Calculated properties

Task: estimate the r2SCAN result for CrNi<sub>5</sub>Ir<sub>6</sub> (#12).
Answer: electronic density of states N(E<sub>F</sub>) with SO coupling 1.07 per eV per atom and SOC-corrected cohesive energy 5.40 eV per atom

Q: What does r2SCAN+rVV10 give for NaCl-type yttrium monobismuthide?
A: The electronic density of states N(E<sub>F</sub>) with SO coupling is 0.15 per eV per atom.

Q: What does r2SCAN give for Pt2AuGa4 (C2/m)?
A: The electronic density of states N(E<sub>F</sub>) with SO coupling is 0.33 per eV per atom.

Q: What does r2SCAN+rVV10 give for LaSb2 (Cmce)?
A: The electronic density of states N(E<sub>F</sub>) with SO coupling is 0.28 per eV per atom.

Task: estimate the r2SCAN+rVV10 result for Mg2InSb2 (P-3m1).
Answer: electronic density of states N(E<sub>F</sub>) with SO coupling 0.33 per eV per atom

Task: estimate the r2SCAN result for Zr<sub>6</sub>AlSn (#187).
Answer: electronic density of states N(E<sub>F</sub>) with SO coupling 0.59 per eV per atom

Q: What does r2SCAN+rVV10 give for Y8As3TeSe4 (R-3m)?
A: The electronic density of states N(E<sub>F</sub>) with SO coupling is 0.30 per eV per atom.

Task: estimate the r2SCAN result for Ba<sub>2</sub>Pd<sub>6</sub>GeBi (#12).
Answer: electronic density of states N(E<sub>F</sub>) with SO coupling 0.42 per eV per atom

Q: What does r2SCAN give for Y<sub>3</sub>RhPd<sub>2</sub>Sn<sub>3</sub> (#189)?
A: The electronic density of states N(E<sub>F</sub>) with SO coupling is 0.38 per eV per atom.

Task: estimate the r2SCAN result for MgAgAu (#44).
Answer: electronic density of states N(E<sub>F</sub>) with SO coupling 0.29 per eV per atom

Q: What does r2SCAN+rVV10 give for ordered In<sub>1.75</sub>Ga<sub>0.25</sub>Bi (#12)?
A: The electronic density of states N(E<sub>F</sub>) with SO coupling is 0.45 per eV per atom.

Q: What does r2SCAN give for ordered HfAs<sub>0.25</sub>P<sub>0.75</sub> (#166)?
A: The electronic density of states N(E<sub>F</sub>) with SO coupling is 0.39 per eV per atom.